Simulation summary

Cu2NiPS4 (No. 82) by DFT-r2SCAN -> C16 -0.8 GPa
BeH4Li2 (No. 14) by DFT-r2SCAN -> C44 24.1 GPa, C55 16.9 GPa, C66 14.8 GPa, C15 3.4 GPa, C25 -3.5 GPa, C35 5.9 GPa
KInAs2O7 (P-1) by DFT-r2SCAN -> C24 0.4 GPa, C25 0.2 GPa, C26 -1.2 GPa, C34 5.1 GPa, C35 8.2 GPa, C36 -5.8 GPa
YNiGa4 (Cmcm) by DFT-r2SCAN -> C11 173 GPa, C12 51.0 GPa, C13 80.9 GPa, C22 180 GPa, C23 57.3 GPa, C33 150 GPa
B2BaC2 (No. 127) by DFT-r2SCAN -> C11 309 GPa, C12 178 GPa, C13 24.4 GPa, C33 177 GPa, C44 54.4 GPa, C66 176 GPa
Ca4Ni3Zn (No. 25) by DFT-r2SCAN -> C11 81.0 GPa, C12 26.5 GPa, C13 32.1 GPa, C22 68.2 GPa, C23 31.8 GPa, C33 56.8 GPa
C6H12N2O8S3Zn (No. 4) by r²SCAN+rVV10 -> C46 -1.1 GPa
Ge2InLiSr2 (No. 62) by DFT-r2SCAN -> C11 70.3 GPa, C12 25.1 GPa, C13 18.8 GPa, C22 93.0 GPa, C23 25.8 GPa, C33 83.4 GPa
YCo4Ge6 (I-42m) by DFT-r2SCAN -> C11 268 GPa, C12 67.0 GPa, C13 84.0 GPa, C33 291 GPa, C44 81.8 GPa, C66 24.0 GPa
P4Si2Sr3 (No. 15) by r²SCAN+rVV10 -> C44 26.9 GPa, C55 29.0 GPa, C66 52.5 GPa, C15 2.9 GPa, C25 -3.0 GPa, C35 5.2 GPa
IrSe2 (No. 62) by DFT-r2SCAN -> C11 182 GPa, C12 91.8 GPa, C13 65.6 GPa, C22 228 GPa, C23 58.7 GPa, C33 216 GPa
La2CuInSe5 (Cmc21) by DFT-r2SCAN -> C44 23.6 GPa, C55 29.4 GPa, C66 31.0 GPa